crystal & symmetry & method & result \\
\hline
Zn4La & I4/mmm & vdW-DF-C09 & cell volume V (Z = 2) 178.1 Å³ \\
YTaF8 & Pc, monoclinic & r2SCAN+rVV10 & cell volume V (Z = 2) 243.8 Å³ \\
CdMg4S4Se & I-4m2, tetragonal & r2SCAN+D4 & cell volume V 473.0 Å³; number of atoms in the cell 20 \\
W2Te3Se & P3m1, trigonal & LDA & cell volume V 139.0 Å³; number of formula units Z 1; volume per atom 23.17 Å³ \\
InGaN2 & P3m1, trigonal & PBEsol & cell volume V (4 atoms) 53.40 Å³ \\
AuAg & Imma & PET-OMat-S (machine-learned potential) & cell volume V (Z = 8) 285.1 Å³; volume per atom 17.82 Å³ \\
KLiSeO4 & F-43m, cubic & WC & cell volume V (28 atoms) 540.4 Å³ \\
NiRh2S2 & Ibam, orthorhombic & r2SCAN & cell volume V (Z = 4) 269.6 Å³ \\